First-principles data

We ran r2SCAN meta-GGA on Mg3V2O8 [R-3m] (at 600 K) and found that its median mean free path of heat carriers is 13 nm, its κ-weighted median phonon speed is 4.1 km/s and its median relaxation time τ of the heat carriers is 3.0 ps.

We ran r2SCAN+rVV10 on monoclinic LaEuI4 [C2/c] (temperature: 300 K) and found that its median mean free path of heat carriers is 12 nm, its κ-weighted median phonon speed is 1.5 km/s and its median relaxation time τ of the heat carriers is 7.4 ps.

When tetragonal BeCdSi2P4 [I-4] (temperature: 600 K) is calculated with r2SCAN meta-GGA, the median mean free path of heat carriers is 83 nm, the κ-weighted median phonon speed is 3.2 km/s and the median relaxation time τ of the heat carriers is 27 ps.

When K2PdBrCl3 [Amm2] (at 300 K) is calculated with r2SCAN+rVV10, the median mean free path of heat carriers is 10 nm, the κ-weighted median phonon speed is 1.7 km/s and the median relaxation time τ of the heat carriers is 5.6 ps.